First-principles data

Within r2SCAN, PbMgSnTe3 (space group Imm2) is found to have a lowest optical phonon at the zone centre (negative if imaginary) of -38.71 cm⁻¹.

Within r2SCAN, Cd4CsP2As (space group P4/mmm) is found to have a lowest optical phonon at the zone centre (negative if imaginary) of 36.67 cm⁻¹.

Within SevenNet-l3i5 (machine-learned potential), Mo2TiSiC4 (space group P3m1) (remark: doubtful: it relaxed to a cell whose proportions differ from the given one's by over 8%) is found to have a lowest optical phonon at the zone centre (negative if imaginary) of 32.31 cm⁻¹.

Within PET-OMAD-S (machine-learned potential), GaAsAl4N2P4 (space group Cm) is found to have a lowest optical phonon at the zone centre (negative if imaginary) of 84.63 cm⁻¹.

Pb3S2Se (space group I4/mmm) (at 1 GPa) was studied in r2SCAN, where its lowest optical phonon at the zone centre (negative if imaginary) equals 22.69 cm⁻¹.

Al3Ga2As5 (space group I-4m2) was studied in r2SCAN, where its lowest optical phonon at the zone centre (negative if imaginary) equals 69.75 cm⁻¹, its mean electronic relative permittivity equals 9.365 and its long-wavelength refractive index (mean over directions) equals 3.060.

Within PET-OMat-S (machine-learned potential), IrRhGe4 (space group P4/mmm) is found to have a lowest optical phonon at the zone centre (negative if imaginary) of 87.53 cm⁻¹.

CdSn2Se2Te (space group P3m1) (+3% biaxial strain in the (0001) plane, other dimensions held) was studied in PET-MAD-S 1.6 (machine-learned potential), where its lowest optical phonon at the zone centre (negative if imaginary) equals 25.42 cm⁻¹.